DFT results

compound & space group & method & remark & result \\
\hline
CrC3O6 & P-1 & r2SCAN+U+rVV10 & the magnetic order is undecided & largest local moment 2.37 μB; magnetisation μ0M 0.00 T; E(lowest non-FM order) − E(FM) -2 meV per magnetic atom \\
Ni2TiSi2O8 & Pc & r2SCAN+U & - & largest local moment 1.71 μB; magnetisation μ0M 0.00 T; E(lowest non-FM order) − E(FM) -3 meV per magnetic atom \\
Y7NiPd2 & Cmc2_1 & r2SCAN & - & largest local moment 0.19 μB; magnetisation μ0M 0.10 T; abs(P(EF)) 22 % \\
Mn4N3 & C2/m & r2SCAN & - & largest local moment 3.46 μB; magnetisation μ0M 0.00 T; abs(P(EF)) 0.00 %; E(lowest non-FM order) − E(FM) -236 meV per magnetic atom \\